First-principles data

With r²SCAN, we obtain for ScPd2InGa2 [P-3m1] a unscreened plasma energy of free electrons of 5.74 eV, a lowest plasmon of 12.85 eV, a plasmonic quality −ε1/ε2 at 633 nm of 0.66, a sunlight absorbed by an opaque piece of 36 %, a daylight through a 10 nm film of 35 % and a width of hyperbolic range of 0.00 eV. Calculations on La2H5 [I41/amd] with r²SCAN yield a unscreened plasma energy of free electrons of 2.29 eV, a least unscreened plasma energy over polarisations of 1.84 eV, a lowest plasmon of 9.76 eV, a sunlight absorbed by an opaque piece of 73 %, a daylight through a 10 nm film of 76 % and a width of hyperbolic range of 0.02 eV.